Task: estimate the r2SCAN+rVV10 result for the NiSi2(110)–MoSSe monolayer (Se side down) interface.
Answer: unrelaxed W_sep 0.366 J m-2, interfacial separation d_int 3.34 Å, contact work function 5.03 eV and vacuum level shift on adding the 2D layer 0.554 eV

Q: What does r2SCAN+rVV10 give for the RuO2(110)–WS2 monolayer interface?
A: The unrelaxed W_sep is 0.429 J m-2, the interfacial separation d_int is 2.375 Å, the contact work function is 5.510 eV and the vacuum level shift on adding the 2D layer is -0.186 eV.

Q: What does r2SCAN+rVV10 give for the TiTe2–GeSe monolayer interface?
A: The unrelaxed W_sep is 0.331 J m-2, the interfacial separation d_int is 3.41 Å, the contact work function is 5.01 eV and the vacuum level shift on adding the 2D layer is -0.0912 eV.

Task: estimate the r2SCAN+rVV10 result for the Zr(0001)–MoTe2 monolayer interface.
Answer: unrelaxed W_sep 1.56 J m-2, interfacial separation d_int 2.67 Å, contact work function 4.32 eV and vacuum level shift on adding the 2D layer -0.0811 eV

Task: estimate the r2SCAN+rVV10 result for monolayer ZrSe3 on Td-WTe2.
Answer: unrelaxed W_sep 0.272 J m-2, interfacial separation d_int 3.439 Å, contact work function 4.709 eV and vacuum level shift on adding the 2D layer 0.200 eV

Q: What does r2SCAN+rVV10 give for monolayer Bi2Se3 on CoSi2(110) (remark: the sheet didn't stay whole)?
A: The unrelaxed W_sep is 1.56 J m-2, the interfacial separation d_int is 2.26 Å, the contact work function is 4.99 eV and the vacuum level shift on adding the 2D layer is 0.00347 eV.

Q: What does r2SCAN+rVV10 give for the CuZn(110)–MoTe2 monolayer interface?
A: The unrelaxed W_sep is 0.680 J m-2, the interfacial separation d_int is 2.72 Å, the contact work function is 4.82 eV and the vacuum level shift on adding the 2D layer is -0.633 eV.

Task: estimate the r2SCAN+rVV10 result for the Cu(100)–InSe monolayer interface.
Answer: unrelaxed W_sep 0.861 J m-2, interfacial separation d_int 2.28 Å and contact work function 4.63 eV

Task: estimate the r2SCAN+rVV10 result for the IrTe2–PtSe2 monolayer interface.
Answer: unrelaxed W_sep 0.349 J m-2, interfacial separation d_int 3.156 Å and contact work function 5.135 eV

Task: estimate the r2SCAN+rVV10 result for the AuIn2(111)–HfSe2 monolayer interface.
Answer: unrelaxed W_sep 0.453 J m-2, interfacial separation d_int 2.75 Å, contact work function 4.18 eV and vacuum level shift on adding the 2D layer 0.736 eV

Q: What does r2SCAN+rVV10 give for the Co(10-10)–PtSe2 monolayer interface?
A: The unrelaxed W_sep is 1.55 J m-2, the interfacial separation d_int is 1.97 Å, the contact work function is 4.80 eV and the vacuum level shift on adding the 2D layer is 0.157 eV.

Q: What does r2SCAN+rVV10 give for the 1T-TaSe2–ZrNCl monolayer interface?
A: The unrelaxed W_sep is 0.242 J m-2, the interfacial separation d_int is 3.327 Å and the contact work function is 4.842 eV.

Task: estimate the r2SCAN+rVV10 result for the Rh(111)–PtTe2 monolayer interface (remark: the sheet didn't stay whole).
Answer: unrelaxed W_sep 2.04 J m-2, interfacial separation d_int 2.34 Å, contact work function 5.28 eV and vacuum level shift on adding the 2D layer -0.501 eV

Task: estimate the r2SCAN+rVV10 result for the Pd(111)–MoTe2 monolayer interface.
Answer: unrelaxed W_sep 1.590 J m-2, interfacial separation d_int 2.431 Å, contact work function 5.374 eV and vacuum level shift on adding the 2D layer -0.857 eV

Q: What does r2SCAN+rVV10 give for monolayer ZrS2 on W(100) (remark: the sheet didn't stay whole)?
A: The unrelaxed W_sep is 3.161 J m-2, the interfacial separation d_int is 1.599 Å, the contact work function is 4.181 eV and the vacuum level shift on adding the 2D layer is 1.133 eV.

Task: estimate the r2SCAN+rVV10 result for the Ru(10-11)–PdSe2 monolayer interface (remark: the sheet didn't stay whole).
Answer: unrelaxed W_sep 4.30 J m-2, interfacial separation d_int 1.74 Å, contact work function 5.09 eV and vacuum level shift on adding the 2D layer 0.174 eV

Q: What does r2SCAN+rVV10 give for the CuZn(110)–h-BN monolayer interface?
A: The unrelaxed W_sep is 0.337 J m-2, the interfacial separation d_int is 3.472 Å, the contact work function is 4.874 eV and the vacuum level shift on adding the 2D layer is -0.631 eV.

Task: estimate the r2SCAN+rVV10 result for the In(101)–Bi2Te3 monolayer interface.
Answer: unrelaxed W_sep 0.455 J m-2, interfacial separation d_int 3.098 Å, contact work function 3.937 eV and vacuum level shift on adding the 2D layer 0.333 eV

Q: What does r2SCAN+rVV10 give for the TaSe2–GaTe monolayer interface?
A: The unrelaxed W_sep is 0.256 J m-2, the interfacial separation d_int is 3.568 Å, the contact work function is 5.619 eV and the vacuum level shift on adding the 2D layer is -0.463 eV.

Q: What does r2SCAN+rVV10 give for monolayer BiOI on CuZn(110)?
A: The unrelaxed W_sep is 0.337 J m-2, the interfacial separation d_int is 3.286 Å, the contact work function is 4.801 eV and the vacuum level shift on adding the 2D layer is -0.361 eV.

Task: estimate the r2SCAN+rVV10 result for the NbS2–PtS2 monolayer interface.
Answer: unrelaxed W_sep 0.280 J m-2, interfacial separation d_int 3.231 Å, contact work function 6.307 eV and vacuum level shift on adding the 2D layer -0.240 eV

Q: What does r2SCAN+rVV10 give for the In(101)–MoSSe monolayer (S side down) interface?
A: The unrelaxed W_sep is 0.516 J m-2, the interfacial separation d_int is 3.011 Å and the contact work function is 3.879 eV.

Task: estimate the r2SCAN+rVV10 result for the PtTe2–HfS2 monolayer interface.
Answer: unrelaxed W_sep 0.270 J m-2, interfacial separation d_int 3.395 Å, contact work function 4.372 eV and vacuum level shift on adding the 2D layer 0.747 eV

Q: What does r2SCAN+rVV10 give for the TaN(110)–phosphorene monolayer interface (remark: the sheet didn't stay whole)?
A: The unrelaxed W_sep is 2.602 J m-2, the interfacial separation d_int is 2.413 Å, the contact work function is 4.354 eV and the vacuum level shift on adding the 2D layer is 0.203 eV.